Computed values

| Crystal | Space group | Method | Remark | Incompressibility [GPa] | measured |
|---|---|---|---|---|---|
| orthorhombic Nb₄SiTe₄ | No. 55 | r2SCAN+rVV10 | - | 30 | - |
| tetragonal Zr₁₀CrSb₄As | No. 97 | r2SCAN meta-GGA | - | 117 | - |
| Ti3MoC4 | Pm-3m | r2SCAN meta-GGA | - | 290 | - |
| trigonal CrTeS | No. 156 | r2SCAN+rVV10 | - | 38 | - |
| hexagonal YFe | No. 194 | r2SCAN+rVV10 | - | 60 | - |
| Ce2SbON | I-4m2 | r2SCAN meta-GGA | - | 82 | - |
| monoclinic Zr₈Fe₂Pd | No. 12 | r2SCAN meta-GGA | - | 104 | - |
| cubic Ta₂NbRe | No. 225 | r2SCAN meta-GGA | - | 244 | - |
| orthorhombic Zr₄As₃O | No. 65 | SevenNet-l3i5 (machine-learned potential) | - | 123 | - |
| tetragonal Y₂MnPt₉ | No. 139 | PET-OMat-S (machine-learned potential) | not the ground state | 162 | - |
| monoclinic Cs₂Au₂TeSe₅ | No. 5 | DFT (PBEsol) | - | 17 | - |
| tetragonal CaPt₂O₄ | No. 131 | r2SCAN meta-GGA | - | 93 | - |
| orthorhombic Fe₂OCl₄ | No. 36 | r2SCAN+U+rVV10 | - | 20 | - |
| hexagonal KMo₃Te₃ | No. 176 | r2SCAN meta-GGA | - | 30 | - |
| Au3InSbBi | P21/m | PET-OMAD-S (machine-learned potential) | doubtful: it relaxed to a cell whose proportions differ from the given one's by over 8% | 78 | - |
| InOsO4 | I41md | r2SCAN meta-GGA | - | 213 | - |
| tetragonal MnFeZn₆ | No. 123 | r2SCAN meta-GGA | - | 107 | - |
| Nd2Hg7 | P-3m1 | r2SCAN meta-GGA | - | 61 | - |
| eta-carbide-type Ti₃Zn₃O | - | r2SCAN meta-GGA | - | 148 | - |
| orthorhombic LaMg₅Ni | No. 63 | r2SCAN meta-GGA | - | 47 | - |
| trigonal GaAl₅N₆ | No. 157 | r2SCAN meta-GGA | - | 210 | - |
| Cr4GaC2As | P-6m2 | r2SCAN meta-GGA | - | 148 | - |
| rhombohedral BaRh₂Cu | No. 160 | r2SCAN meta-GGA | - | 79 | - |
| TaNiPdPt | I-4m2 | r2SCAN meta-GGA | - | 255 | - |
| orthorhombic Sc₃InO₆ | No. 54 | r2SCAN meta-GGA | - | 178 | - |
| trigonal CoBr₂ | No. 164 | LDA, Reuss's bound, as under hydrostatic pressure | - | 26 | bulk modulus 24.9 GPa |
| monoclinic Sr₂MgAu₂ | No. 12 | r2SCAN meta-GGA | - | 36 | - |
| BaSrGe | F-43m | PET-OMat-S (machine-learned potential) | - | 23 | - |
| monoclinic HfPd₂Au₆ | No. 12 | r2SCAN meta-GGA | - | 160 | - |
| orthorhombic MgNiAl₄ | No. 63 | r2SCAN meta-GGA | - | 92 | - |
| Ag7MgF12 | R-3 | r2SCAN meta-GGA | - | 22 | - |
| Sr2Rh2P | C2/c | r2SCAN meta-GGA | - | 64 | - |